Simulation summary

At the r2SCAN+rVV10 level, Al2Ga5InN8 in I-4m2 shows a cell volume V of 369.6 Å³ and a number of formula units Z of 2.

At the PBEsol level, Al4CoRh in Cmmm shows a unit cell volume of 159.8 Å³ and a number of formula units Z of 2.